1. TiSn3S8 (P3m1): PET-OMat-S+D3(BJ) (machine-learned potential) volume of the unit cell (12 atoms) 260.6 Å³
2. cubic AlGaP₂ (F4̄3m): PBE volume of the unit cell 1337 Å³, number of formula units Z 16
3. tetragonal Ti₄CoHg₃ (P4/mmm): HSE06 volume of the unit cell 139.5 Å³, number of formula units Z 1, volume per atom 17.44 Å³
4. tetragonal Hf₃C₂ (P4/mbm): PET-OMat-S (machine-learned potential) volume of the unit cell 136.5 Å³, number of atoms in the cell 10, volume per atom 13.65 Å³
5. perovskite YVO₃ (Pnma): r2SCAN+rVV10 volume of the unit cell 222.6 Å³, number of atoms in the cell 20, volume per atom 11.13 Å³
6. tiemannite (mercuric selenide): PET-OMat-S (machine-learned potential) volume of the unit cell (8 atoms) 246.6 Å³, volume per atom 30.82 Å³
7. TiWCu6 (Pmm2): AM05 volume of the unit cell 98.02 Å³, number of atoms in the cell 8, volume per atom 12.25 Å³
8. tetragonal Sr₃ZrTiO₇ (I4mm): rigid-ion Morse (force field) volume of the unit cell (24 atoms) 343.8 Å³
9. monoclinic WRuIr₂Pt (C2/m): r2SCAN volume of the unit cell 2318 Å³, number of atoms in the cell 160
10. rhombohedral Lu₂OSeF₂ (R3̄m): r2SCAN+rVV10 volume of the unit cell (hexagonal axes, Z = 6) 524.7 Å³
11. tetragonal RuCu₈ (I4/mmm): HSE06 volume of the unit cell 219.2 Å³, number of formula units Z 2
12. pyrargyrite Ag3SbS3 (R3c): r2SCAN+rVV10 volume of the unit cell (hexagonal axes, 42 atoms) 920.2 Å³, volume per atom 21.91 Å³
13. rhombohedral GaBSb₂ (R3m): PBE volume of the unit cell (hexagonal axes) 287.3 Å³, number of atoms in the cell 12
14. monoclinic thallium tetrafluoroaluminate (C2/c): PBE0 volume of the unit cell 340.1 Å³, number of atoms in the cell 24, volume per atom 14.17 Å³
15. NaFe2BiO6 (R3): PBEsol volume of the unit cell (hexagonal axes) 312.5 Å³, number of formula units Z 3, volume per atom 10.42 Å³
16. tetragonal BaCdIn₃ (I4̄m2): HISS volume of the unit cell 292.1 Å³, number of formula units Z 2
17. tetragonal YScAs (P4/nmm): PBEsol volume of the unit cell (Z = 2) 129.0 Å³
18. trigonal WSiC₂ (P3m1): PBEsol volume of the unit cell (8 atoms) 91.79 Å³
19. chalcopyrite CuInSe2 (I-42d): PET-OMat-S+D3(BJ) (machine-learned potential) volume of the unit cell (Z = 4) 389.4 Å³
20. ZrAg2 (I4/mmm): r2SCAN+SOC volume of the unit cell 113.0 Å³, number of formula units Z 2
21. monoclinic Co₃MnSe₄ (P2/m): r2SCAN+rVV10 volume of the unit cell 130.8 Å³, number of formula units Z 1
22. tetragonal Cs₂GaCl₅ (I4mm): r2SCAN+D4 volume of the unit cell 543.0 Å³, number of atoms in the cell 16
23. orthorhombic V₃Mn (Cmmm): r2SCAN+rVV10 volume of the unit cell (Z = 2) 98.70 Å³
24. TiHfCN (P4/mmm): optB88-vdW volume of the unit cell (Z = 1) 44.23 Å³